compound	symmetry	system	theory	remark	result
FeWN2	P63/mmc	-	r2SCAN meta-GGA	-	EFG Vzz (Fe) -1.64 ×10²¹ V/m²; η of the EFG at Fe 0.00; EFG Vzz (W) -3.88 ×10²¹ V/m²; η of the EFG at W 0.00; EFG Vzz (N) -0.46 ×10²¹ V/m²; η of the EFG at N 0.00
As3In5Se3	Pmm2	at 600 K	r²SCAN+rVV10	-	κL 1.3 W/(m K); lattice thermal conductivity without isotope scattering 1.3 W/(m K); lattice thermal conductivity at a grain size of 100 nm 1.1 W/(m K); lattice heat diffusivity 0.94 mm²/s; volumetric heat capacity at constant volume 1.41 MJ/(m³ K); heat-capacity-weighted mean anharmonic linewidth relative to frequency (%) 3.9
BaO6PdTe	P312	-	r2SCAN meta-GGA	signs depend on the cell's orientation	piezoelectric charge constant (d14) -5.0 pC/N; piezoelectric charge constant (d22) -4.2 pC/N
kesterite-type Ag2GeS4Zn	-	germanium-site antimony	r²SCAN with HSE06 band edges	-	ZPL position for hole capture by a center of charge 0 1.24 eV; lattice relaxation energy for hole capture by the 0 charge state 0.43 eV; average phonon energy for hole capture in charge state 0 31 meV; lower bound on the HR factor for hole capture at charge 0 13.7; crossing-point barrier for nonradiative multiphonon hole capture by the center in charge state 0 0.38 eV; emission maximum assuming radiative hole capture by a center of charge 0 0.81 eV